{"compound": "MgLu3N", "space_group": "Pm-3m", "method": "PET-OMAD-S (machine-learned potential)", "lowest optical phonon frequency at Γ (imaginary shown as negative) [cm-1]": 94.02, "mean linear expansion coefficient α at 300 K [ppm/K]": 8.139, "Grüneisen γ(300 K)": 1.143, "Cp at 300 K [J/(mol K)]": 115.50, "entropy at 298.15 K [J/(mol K)]": 174.55}
{"compound": "hexagonal ordered W₀.₇₅Mo₀.₂₅S₂", "space_group": "#187", "method": "r²SCAN+rVV10", "S_vib at 50 K [J/(mol K)]": 4.2, "S_vib at 100 K [J/(mol K)]": 15.6, "S_vib at 200 K [J/(mol K)]": 42.6, "S_vib at 298 K [J/(mol K)]": 65.7, "S_vib at 600 K [J/(mol K)]": 113.1, "S_vib at 1000 K [J/(mol K)]": 150.3}
{"compound": "rhombohedral Mn₃Ni₄Sn", "space_group": "#166", "method": "r²SCAN", "E_hull [meV/atom]": 28, "cohesive energy Ec [eV per atom]": 4.19, "density of states at the Fermi level [per eV per atom]": 0.43, "Sommerfeld parameter γ from the bare DOS at EF [mJ/(mol K²)]": 8.00, "theoretical density [g/cm3]": 8.22, "SOC-corrected formation energy [eV per atom]": -0.243}
{"compound": "hexagonal Ti₃Ir₃Ge₂Si", "space_group": "#189", "method": "r²SCAN", "E_hull [meV/atom]": 0.0, "cohesive energy Ec [eV per atom]": 6.20, "density of states at the Fermi level [per eV per atom]": 0.83, "Sommerfeld parameter γ from the bare DOS at EF [mJ/(mol K²)]": 17.64, "theoretical density [g/cm3]": 11.09, "SOC-corrected formation energy [eV per atom]": -0.875}
{"compound": "cubic Cu₃ZnCr₄O₁₂", "space_group": "#204", "method": "r²SCAN+U", "E_hull [meV/atom]": 128, "density of states at the Fermi level [per eV per atom]": 0.49, "Sommerfeld parameter γ from the bare DOS at EF [mJ/(mol K²)]": 23.0, "theoretical density [g/cm3]": 5.83}
{"compound": "cubic YScNiZn", "space_group": "#216", "method": "r²SCAN", "E_hull [meV/atom]": 84, "cohesive energy Ec [eV per atom]": 3.91, "density of states at the Fermi level [per eV per atom]": 0.59, "Sommerfeld parameter γ from the bare DOS at EF [mJ/(mol K²)]": 5.56, "theoretical density [g/cm3]": 5.66}
{"compound": "rhombohedral CoPt₂Al₄", "space_group": "#166", "system": "-1.2% biaxial strain in the (0001) plane", "method": "PBEsol+DMFT", "electronic specific-heat coefficient γ [mJ/(mol K²)]": 2.667}
{"compound": "tetragonal Y₂MnZnC", "space_group": "#123", "method": "PBEsol+DMFT", "electronic specific-heat coefficient γ [mJ/(mol K²)]": 45.370}
{"compound": "Tl3AsS3", "space_group": "R3m", "method": "r²SCAN+rVV10", "S_vib at 50 K [J/(mol K)]": 88.2, "S_vib at 100 K [J/(mol K)]": 165.9, "S_vib at 200 K [J/(mol K)]": 267.4, "S_vib at 298 K [J/(mol K)]": 331.8, "S_vib at 600 K [J/(mol K)]": 450.8, "S_vib at 1000 K [J/(mol K)]": 539.7}
{"compound": "orthorhombic ZnGaAlO₄", "space_group": "#74", "method": "first-order quasi-harmonic phonons in HSE06 (with r²SCAN's k-mesh correction)", "Reuss bulk modulus BR at 300 K (HSE06) [GPa]": 195.4, "αL (directional avg., 300 K, HSE06) [ppm/K]": 6.3, "HSE06-calculated mean Grüneisen constant at 300 K": 1.24, "HSE06 isobaric heat capacity at 300 K [J/(mol K)]": 126.7, "HSE06-calculated thermal pressure slope αV·KT at 300 K [MPa/K]": 3.70, "HSE06 volume at 300 K including vibrational effects [Å3/atom]": 9.99}
{"compound": "hexagonal TiPdSi", "space_group": "#187", "method": "PBEsol+DMFT", "electronic specific-heat coefficient γ [mJ/(mol K²)]": 4.584}
{"compound": "tetragonal Ti₂NbZn", "space_group": "#123", "method": "r²SCAN", "E_hull [meV/atom]": 25, "cohesive energy Ec [eV per atom]": 4.43, "density of states at the Fermi level [per eV per atom]": 0.76, "Sommerfeld parameter γ from the bare DOS at EF [mJ/(mol K²)]": 7.16, "theoretical density [g/cm3]": 6.28}